According to r2SCANh, CaZn7Te8O32 (C2) has a computed band gap of 2.74 eV.
At the r2SCAN+rVV10 level, non-crystalline 70SiO2–30CaO (mol%) (remark: a learned potential made the glass) shows a density of 2.56 g/cm³.
According to r2SCAN, Mg2Pt5CuB2 (P4/mbm) has a colour CIELAB (L*) of 80, a colour CIELAB (a*) of -1, a colour CIELAB (b*) of 7 and a colour CIELAB (C*) of 7.
According to r2SCAN, intermetallic Ca2Rh4ZnSn3 (No. 115) has a mean Bader basin volume (Ca) of 14.4 Å³, a mean Bader basin volume (Rh) of 23.6 Å³, a mean Bader basin volume (Zn) of 15.7 Å³ and a mean Bader basin volume (Sn) of 22.0 Å³.
According to r2SCAN, intermetallic Mg5Au3 (No. 140) has a permittivity at 633 nm (ε1) of -24 and a permittivity at 633 nm (ε2) of 19.
At the LDA level, the magnesium tin oxide MgSn2O3 (No. 12) shows a computed band gap of 1.68 eV.
According to HSE06, La15BiMo8O48 (Cm) has a computed band gap with spin-orbit coupling of 4.62 eV, a density of 5.48 g/cm³ and an energy above competing phases of 61 meV/atom.
At the HSE06 level, the potassium scandium uranium oxide K3ScU2O9 (No. 164) shows a computed band gap of 3.64 eV.
At the r2SCAN+rVV10 level, BaLaCuSeS2 (No. 63) shows an electron mass (along a) of 0.42 m_e, an electron mass (along c) of 1.0 m_e and an electron mass (along b) of 1.1 m_e.
According to HSE06, ordered Sc2P0.5As0.5Bi (No. 10) (+1.8% shear strain between [010] and [001]) has a density of states within about 0.2 eV of the Fermi level of 0.151 states/eV per atom, an energy relative to the unstrained cell of 1.129 meV/atom and a shear stress of 0.877 GPa.
According to r2SCAN, the yttrium aluminum oxide Y4Al4O11 (No. 6) has a mean longitudinal polar phonon of 74 meV.
According to r2SCAN, intermetallic Y2ZrRu3 (No. 65) has a nearest neighbours (Zr–Ru) of 2.77 Å and a nearest neighbours (Y–Ru) of 2.85 Å.
According to r2SCAN, Sc8O7 (P2/c) has a density of 4.42 g/cm³, a cohesive energy of 6.40 eV/atom and a states at Fermi level of 0.473 per eV per atom.
According to r2SCAN, the lutetium copper oxide LuCuO3 (No. 62) has an energy above hull of 47 meV/atom, a cohesive energy of 5.59 eV/atom and a density of 8.80 g/cm³.
At the r2SCAN level, La3ScAl8 (P3m1) shows a mean Bader basin volume (La) of 23.3 Å³, a mean Bader basin volume (Sc) of 14.0 Å³ and a mean Bader basin volume (Al) of 21.7 Å³.
According to HSE06+D3, AgCuCdSiS4 (No. 82) has a volume of 20.0 Å³/atom.
According to PET-OMat-S (machine-learned potential), AgCuHgSiTe4 (No. 82) has a lowest optical phonon at the zone centre (negative if imaginary) of 28.64 cm⁻¹.
At the r2SCAN level, the barium strontium copper fluoride BaSr2CuF8 (No. 2) (at 300 K) shows a lattice thermal conductivity within one 100 nm grain (a) of 1.3 W/(m K), a lattice thermal conductivity within one 100 nm grain (b) of 1.2 W/(m K) and a lattice thermal conductivity within one 100 nm grain (c) of 1.1 W/(m K).
At the r2SCAN + spin-orbit coupling level, the silver nickel chromium selenide Ag2NiCr3Se8 (No. 166) shows a spin magnetisation of 0.33 T.
According to r2SCAN + spin-orbit coupling, BaSi7P10 (No. 1) (remark: The undoped crystal's own electrons and holes change the coefficient by 10 μV/K or more up to 10¹⁸ per cm³ at 900 K, and the second set's often at heavier doping and lower temperature too. Those values hang on the gap, and on giving electrons and holes the same relaxation time. r2SCAN usually makes a gap too narrow. HSE06 gives these bands a gap of 1.38 eV) has a undoped conductivity over relaxation time (best conducting, 600 K) of 0.00074 ×10¹⁸ per Ω m s, a undoped conductivity over relaxation time (best conducting, 900 K) of 0.033 ×10¹⁸ per Ω m s, a undoped conductivity over relaxation time (second, 600 K) of 0.00042 ×10¹⁸ per Ω m s, a undoped conductivity over relaxation time (second, 900 K) of 0.020 ×10¹⁸ per Ω m s, a undoped conductivity over relaxation time (third, 600 K) of 0.00031 ×10¹⁸ per Ω m s and a undoped conductivity over relaxation time (third, 900 K) of 0.018 ×10¹⁸ per Ω m s.
According to r2SCAN, the magnesium gallium fluoride MgGaF5 (No. 19) has a mean phonon frequency (Mg) of 335 cm-1, a mean phonon frequency (Ga) of 252 cm-1 and a mean phonon frequency (F) of 325 cm-1.
At the r2SCAN level, SrAu2Zn3 (P6/mmm) shows an elastic constant (C11) of 113 GPa, an elastic constant (C12) of 49.7 GPa, an elastic constant (C13) of 67.0 GPa, an elastic constant (C33) of 157 GPa and an elastic constant (C44) of 28.5 GPa.
According to r2SCAN, intermetallic YCo4Sn12 (No. 204) has an electrons per atom (filled shells, Y 4d) of 2.2, a band centre from the Fermi level (filled shells, Y 4d) of -2.36 eV, an electrons per atom (filled shells, Co 3d) of 8.0, a band centre from the Fermi level (filled shells, Co 3d) of -1.67 eV, an electrons per atom (filled shells, Sn 5s) of 1.5 and a band centre from the Fermi level (filled shells, Sn 5s) of -7.06 eV.
At the r2SCAN level, the lithium chromium sulfide LiCrS2 (No. 164) (at 300 K) shows a median speed (heat carriers along the worst direction) of 1.7 km/s and a median lifetime (heat carriers along the worst direction) of 5.3 ps.